DFT results

In2AgSn2 (P-3m1) / PET-OMAD-S (machine-learned potential) / E_f 0.06 eV per atom